Crystal & Symmetry & Case & Functional & Remark & Result \\
\hline
orthorhombic intermetallic SmMgCo & Cmcm & - & r²SCAN & - & mass density 5.69 g cm⁻³; signed distance to the hull of all other phases (positive above) 28 meV/atom; electronic density of states at the Fermi level N(E$_{F}$) 0.43 per eV per atom \\
tetragonal barium iron ruthenium arsenide (BaFeRuAs$_{2}$) & I$\bar{4}$m2 & - & r²SCAN & - & electric field gradient V$_{zz}$ at Ru 1.49 ×10²¹ V/m²; EFG asymmetry parameter η at the Ru site 0.03; magnitude of e²qQ/h at the Ru site 16.5 MHz; maximum ruthenium nuclear quadrupole resonance (NQR) frequency 4.96 MHz; electric field gradient V$_{zz}$ at As 1.39 ×10²¹ V/m²; EFG asymmetry parameter η at the As site 0.95 \\
Cu(100) on a Sr$_{2}$ZnN$_{2}$(001) substrate & - & - & r2SCAN+rVV10 with HSE06 band edges & this method failed a lab check: a barrier's change between two metals on one substrate & n-type Schottky barrier height 0.55 eV; p-type Schottky barrier height 1.07 eV \\
Y2Cu3Au & Fmmm & - & r²SCAN & - & hyperbolic window width 0.00 eV; average imaginary part of the interband relative permittivity (800–2500 nm) 41 \\
hexagonal intermetallic Ca$_{2}$Mg$_{12}$Au$_{7}$ & P$\bar{6}$ & - & r²SCAN & - & K$_{0}$ 62 GPa \\
BaCa3Rh & P63/mmc & - & r²SCAN & metallic, and in good metals electrons carry most of the heat & B/G 1.34; longitudinal wave velocity 3.11 km/s; transverse sound velocity 1.90 km/s; mean sound velocity v$_{m}$ 2.10 km/s; characteristic Debye temperature Θ 185 K; minimum lattice thermal conductivity κ$_{min}$ 0.34 W/(m K) \\
monoclinic C$_{12}$H$_{10}$Cl$_{2}$N$_{2}$S$_{2}$ & P2$_{1}$/c & - & r2SCAN+rVV10 & - & E$_{hull}$ 361 meV/atom; cohesion energy 4.76 eV atom⁻¹; mass density 1.56 g cm⁻³ \\
orthorhombic ordered Hf$_{0.5}$ZrTi$_{0.5}$N & Amm2 & - & GGA-PBEsol & - & near-Fermi-level density of states (DOS, window half-width ≈ 0.2 eV) 0.507 states/eV per atom \\
monoclinic strontium silver tin fluoride (SrAg$_{2}$SnF$_{8}$) & P2/m & - & r²SCAN & - & electron occupation of the 4d subshell per silver atom 10; occupied Ag 4d band centre relative to the VBM -0.93 eV; electron occupation of the 5s subshell per tin atom 0.5; occupied Sn 5s band centre relative to the VBM -8.41 eV; electron occupation of the 5p subshell per tin atom 0.7; occupied Sn 5p band centre relative to the VBM -6.15 eV \\
tetragonal Ca$_{4}$AsPO & I4mm & Li$_{Ca}$, site multiplicity 4, Wyckoff letter b, coordinates 0, 0.5, 0.17 & r2SCAN with HSE06 band edges & - & acceptor ionization energy (0/-) 0.02 eV; E$_{CBM}$ - E(0/-) 2.01 eV \\
trigonal mercury cadmium zinc fluoride (HgCdZnF$_{6}$) & P$\bar{3}$1c & - & r²SCAN & - & electric field gradient V$_{zz}$ at F -8.36 ×10²¹ V/m²; EFG asymmetry parameter η at the F site 0.42 \\
C6H8N2NiO4S & Cmcm & - & HSE & - & high-frequency relative permittivity 3.12; optical index n 1.77; birefringence 0.201; sub-bandgap reflectance 0.077; electronic polarisability 18.4 Å³ per formula unit \\
orthorhombic intermetallic In$_{4}$Co & Ibam & - & PET-OMat-S (machine-learned potential) & - & G$_{H}$ 12.07 GPa; Young's modulus (Voigt–Reuss–Hill average) 33.67 GPa; Poisson's ratio (Voigt–Reuss–Hill average) 0.395; aggregate compressional wave velocity V$_{P}$ 3.044 km/s; aggregate shear-wave velocity V$_{S}$ 1.270 km/s; Debye temperature from elastic constants 150.4 K \\
tetragonal cesium potassium mercury bromide (CsK$_{2}$Hg$_{2}$Br$_{7}$) & I4/mmm & - & r2SCAN+rVV10 & - & electron occupation of the 4p subshell per bromine atom 5.6; occupied Br 4p band centre relative to the VBM -1.64 eV \\
monoclinic La$_{2}$O$_{2}$(O$_{2}$) & C2/m & - & r²SCAN & - & F$_{vib}$(50 K) 52 meV/atom; F$_{vib}$(100 K) 50 meV/atom; F$_{vib}$(200 K) 38 meV/atom; F$_{vib}$(298 K) 18 meV/atom; F$_{vib}$(600 K) -85 meV/atom; F$_{vib}$(1000 K) -278 meV/atom \\
Li2PbPuBr8 & P-1 & - & r2SCAN+rVV10 & - & E$_{hull}$ 44 meV/atom; cohesion energy 3.29 eV atom⁻¹; mass density 4.91 g cm⁻³; ΔE$_{f}$ with SOC -1.447 eV atom⁻¹ \\
tetragonal intermetallic ScRu$_{5}$Al$_{4}$ & P4/mmm & - & r²SCAN & - & electron occupation of the 3d subshell per scandium atom 1.8; centroid of the occupied Sc 3d PDOS (E$_{F}$ = 0) -1.90 eV; electron occupation of the 4d subshell per ruthenium atom 7.6; centroid of the occupied Ru 4d PDOS (E$_{F}$ = 0) -2.00 eV; electron occupation of the 3p subshell per aluminum atom 2.0; centroid of the occupied Al 3p PDOS (E$_{F}$ = 0) -3.57 eV \\
monoclinic LaP$_{5}$O$_{14}$ & P2$_{1}$/c & - & r²SCAN & - & calculated band gap 6.04 eV \\
orthorhombic ordered Mg$_{0.25}$Zn$_{0.75}$S & Amm2 & - & r²SCAN & without LO-TO splitting & highest-frequency Γ mode without LO–TO splitting 392 cm⁻¹ \\
tetragonal sodium gold bromide (Na$_{3}$Au$_{2}$Br) & P4/mmm & - & GGA-PBEsol & - & K$_{0}$ 29 GPa \\
tetragonal intermetallic CaScSn & P4/nmm & - & r²SCAN & - & G 31.1 GPa; Young's modulus E 76.3 GPa; Poisson coefficient 0.23; mass density 3.94 g cm⁻³; bulk modulus 46.6 GPa; universal anisotropy 0.03 \\
NaYCoWO6 & P21 & - & r2SCAN+U & - & electric field gradient V$_{zz}$ at Co 9.88 ×10²¹ V/m²; EFG asymmetry parameter η at the Co site 0.23; magnitude of e²qQ/h at the Co site 100 MHz; maximum cobalt nuclear quadrupole resonance (NQR) frequency 21.4 MHz; electric field gradient V$_{zz}$ at W 7.36 ×10²¹ V/m²; EFG asymmetry parameter η at the W site 0.70 \\
monoclinic barium palladium silicide (BaPd$_{2}$Si$_{2}$) & C2/c & - & r²SCAN & - & real permittivity ε′ at 633 nm 0.57; ε″(633 nm) 15 \\
Ca2Cu4GeSi3 & P-4m2 & - & r²SCAN & - & real permittivity ε′ at 633 nm -9.6; ε″(633 nm) 10 \\